Formula  Space group  Case  Theory  Remark  Result
Bi₂O₆Se  Ccce  -  r2SCAN  -  energy above hull 9 meV/atom; cohesive energy 3.77 eV/atom; density 7.86 g/cm³; formation energy with spin-orbit coupling -0.975 eV/atom
Y2ZrScP2  Immm  -1.6% biaxial strain in the (001) plane  WC  -  computed band gap 0.00 eV
Mg₃SSe₂  Cc  -  r²SCAN+rVV10 and r²SCAN  signs depend on the cell's orientation  piezoelectric stress coefficient (e11) 0.22 C/m²; piezoelectric stress coefficient (e12) -0.22 C/m²; piezoelectric stress coefficient (e13) 0.00 C/m²; piezoelectric stress coefficient (e15) 0.16 C/m²; piezoelectric stress coefficient (e24) 0.16 C/m²; piezoelectric stress coefficient (e26) -0.22 C/m²
HfCoPdIn  F-43m  -  r2SCAN  doubtful  spin polarisation near the Fermi level 22.04 %; largest spin moment on one atom 1.644 μB
Al₂GaN₂P  P3m1  -  PET-OMAD-S (machine-learned potential)  without LO-TO splitting  top optical phonon 709 cm⁻¹
Ir₂MgZn₆  R-3m  -  r2SCAN  -  electrons per atom (filled shells, Ir 5d) 8.6; band centre from the Fermi level (filled shells, Ir 5d) -2.75 eV; electrons per atom (filled shells, Zn 3d) 10; band centre from the Fermi level (filled shells, Zn 3d) -7.85 eV
Se₄SnZn₃  R3m  -  PET-OMat-S (machine-learned potential)  -  energy of formation -0.56 eV per atom
Pd₈SSb₂  C2/m  -  r2SCAN  -  interband ε2 (3 eV) 11; interband ε2 (5 eV) 6.3
AgAl₄Ca₂Pd₃  P-4m2  -  r2SCAN  -  shear modulus 19.0 GPa; Young's modulus 53.1 GPa; Poisson ratio 0.40; density 5.29 g/cm³; hydrostatic bulk modulus 88.2 GPa; universal anisotropy index 1.9
MnNiRhGa  F-43m  -  r²SCAN + SOC  -  orbital moments (spins along a, Mn) 0.013 μB; orbital moments (spins along a, Ni) 0.033 μB; orbital moments (spins along a, Rh) 0.016 μB
SbSc₂Te  R-3m  -  PET-OMat-S (machine-learned potential)  -  lowest optical phonon at the zone centre (negative if imaginary) 110.3 cm⁻¹
Cs₂F₆KTi  Immm  -  r²SCAN+U and HSE06  -  static permittivity 7.5